Computed values

| crystal | symmetry | theory | result |
|---|---|---|---|
| chromium manganese tin nitride (CrMn$_2$SnN) | P4/mmm, #123 | r2SCAN meta-GGA | Fermi-level DOS projected onto Cr 3d orbitals (per eV per Cr atom) 0.32; Fermi-level DOS projected onto Mn 3d orbitals (per eV per Mn atom) 0.33; Fermi-level DOS projected onto Sn 5s orbitals (per eV per Sn atom) 0.033; Fermi-level DOS projected onto Sn 5p orbitals (per eV per Sn atom) 0.27; Fermi-level DOS projected onto N 2p orbitals (per eV per N atom) 0.063 |
| NbIr8 | I4/mmm | r2SCAN meta-GGA | Fermi-level DOS projected onto Nb 4d orbitals (per eV per Nb atom) 0.25; Fermi-level DOS projected onto Ir 5d orbitals (per eV per Ir atom) 0.77 |
| lanthanum silicide (La$_4$Si$_7$) | C2/m, #12 | r2SCAN meta-GGA | Fermi-level DOS projected onto La 5d orbitals (per eV per La atom) 0.55; Fermi-level DOS projected onto La 4f orbitals (per eV per La atom) 0.13; Fermi-level DOS projected onto Si 3p orbitals (per eV per Si atom) 0.21 |
| CeCr2Al20 | Fd-3m | r2SCAN meta-GGA | Fermi-level DOS projected onto Ce 5d orbitals (per eV per Ce atom) 0.52; Fermi-level DOS projected onto Ce 4f orbitals (per eV per Ce atom) 2.05; Fermi-level DOS projected onto Cr 3d orbitals (per eV per Cr atom) 0.86; Fermi-level DOS projected onto Al 3p orbitals (per eV per Al atom) 0.21 |
| P3 Se4 Si1 Y8 | R$\bar{3}$m, #166 | r2SCAN meta-GGA | Fermi-level DOS projected onto Y 4d orbitals (per eV per Y atom) 0.51; Fermi-level DOS projected onto Si 3p orbitals (per eV per Si atom) 0.11; Fermi-level DOS projected onto P 3p orbitals (per eV per P atom) 0.065; Fermi-level DOS projected onto Se 4p orbitals (per eV per Se atom) 0.072 |
| NiRh$_4$ZnGa$_2$ intermetallic | P4/mmm, #123 | r2SCAN meta-GGA | Fermi-level DOS projected onto Ni 3d orbitals (per eV per Ni atom) 0.96; Fermi-level DOS projected onto Rh 4d orbitals (per eV per Rh atom) 0.37; Fermi-level DOS projected onto Zn 3d orbitals (per eV per Zn atom) 0.009; Fermi-level DOS projected onto Ga 4s orbitals (per eV per Ga atom) 0.023; Fermi-level DOS projected onto Ga 4p orbitals (per eV per Ga atom) 0.099 |
| terbium aluminum silicide (Tb$_6$Al$_3$Si) | I4/mcm, #140 | r2SCAN meta-GGA | Fermi-level DOS projected onto Tb 5d orbitals (per eV per Tb atom) 0.67; Fermi-level DOS projected onto Al 3p orbitals (per eV per Al atom) 0.20; Fermi-level DOS projected onto Si 3p orbitals (per eV per Si atom) 0.16 |
| NbVFe intermetallic | Amm2, #38 | r2SCAN meta-GGA | Fermi-level DOS projected onto Nb 4d orbitals (per eV per Nb atom) 0.68; Fermi-level DOS projected onto V 3d orbitals (per eV per V atom) 0.62; Fermi-level DOS projected onto Fe 3d orbitals (per eV per Fe atom) 0.48 |